Calculated properties

ordered Ga0.5Al0.5N (P3m1, trigonal); PET-OMAD-S (machine-learned potential); volume of the unit cell (4 atoms): 43.72 Å³; volume per atom: 10.93 Å³
Ba2Br5 (Ibam, orthorhombic); r2SCAN; cell volume V (28 atoms): 928.8 Å³; volume per atom: 33.17 Å³
IrW3Ti4Si8 (Pm, monoclinic); PET-MAD-S 1.6 (machine-learned potential) (remark: doubtful: it relaxed to a cell whose proportions differ from the given one's by over 8%); unit cell volume (16 atoms): 228.0 Å³; volume per atom: 14.25 Å³
ScGe3 (Pm-3m, cubic); r2SCAN; volume of the unit cell: 72.20 Å³; number of atoms in the cell: 4
AlCuNi (P3m1, trigonal); PBEsol; unit cell volume: 36.33 Å³; number of formula units Z: 1
ThCr2Si2-type Pd2BaAs2; r2SCAN; cell volume: 213.5 Å³; number of atoms in the cell: 10; volume per atom: 21.35 Å³
NbTaAs2 (Imm2, orthorhombic); PET-OMat-S (machine-learned potential); volume of the conventional unit cell: 142.0 Å³; number of formula units Z: 2
AlMoN2 (P-3m1); PBE; conventional cell volume: 37.35 Å³; number of formula units Z: 1
V5MnCl12 (C2/m, monoclinic); r2SCAN+U+rVV10; conventional cell volume: 783.7 Å³; number of atoms in the cell: 36
CS2 (Cmce); PET-OMAD-S+D3(BJ) (machine-learned potential) (remark: doubtful: it relaxed to a cell whose proportions differ from the given one's by over 8%); volume of the conventional unit cell (Z = 4): 271.8 Å³
FeLaGe3 (I4mm, tetragonal); r2SCAN; unit cell volume: 187.7 Å³; number of atoms in the cell: 10
magnesium tin nitride (P3m1, trigonal); LDA; conventional cell volume: 54.71 Å³; number of formula units Z: 1